Calculated properties

[r2SCAN+rVV10 with HSE06 band edges] Se8 Sn2 Zr3 (C2/m, No. 12), V_Zr, Wyckoff position 2a (0, 0, 0) (remark: further charges may be stable): number of unpaired electrons (q = +1) = 1, number of unpaired electrons (q = 0) = 0.00, number of unpaired electrons (q = -2) = 0.00, number of unpaired electrons (q = -4) = 0.00
[r2SCAN with HSE06 band edges] lanthanum zirconate (C2/m, No. 12), Hf_La: number of unpaired electrons (q = +1) = 0.00, number of unpaired electrons (q = 0) = 1, number of unpaired electrons (q = -1) = 0.00
[r2SCAN with HSE06 band edges] cubic ZIS, N_S: number of unpaired electrons (q = +3) = 0.00, number of unpaired electrons (q = +2) = 1, number of unpaired electrons (q = +1) = 0.00, number of unpaired electrons (q = -1) = 0.00
[r2SCAN with HSE06 band edges] Ga1 N4 P1 Zn2 (I-4, No. 82), N_Zn, Wyckoff position 2a (0, 0, 0) (remark: further charges may be stable): number of unpaired electrons (q = +1) = 0.00, number of unpaired electrons (q = 0) = 1, number of unpaired electrons (q = -1) = 0.00, number of unpaired electrons (q = -2) = 1